First-principles data

- AlGeP [P3m1], 600 K: DFT-r2SCAN κ<sub>ph</sub> ∥ a 24 W/(m K), lattice thermal conductivity along [010] 24 W/(m K), κ<sub>L</sub> along c 14 W/(m K)
- InPd<sub>8</sub>Ge<sub>2</sub> [Immm]: DFT-r2SCAN mean atomic volume 15.6 Å³/atom